Calculated properties

Task: estimate the r2SCAN result for wurtsalt N2ZnZr in P3m1, No. 156.
Answer: lattice thermal conductivity in its best direction at 300 K by the Boltzmann equation in r2SCAN 8.31 W/(m K)